{"compound": "VSiO2", "space_group": "R-3m, #166", "method": "r2SCAN", "mean density of states in a window of roughly ±0.2 eV centred on E_F [states/eV per atom]": 0.615, "Fermi velocity averaged over the Fermi surface [10⁵ m/s]": 3.881}